Computed values

| formula | symmetry | theory | superconducting transition temperature from isotropic Eliashberg theory [K] |
|---|---|---|---|
| La2Fe3CoGe4 | No. 21 | isotropic Eliashberg theory in PBEsol | 0.0 |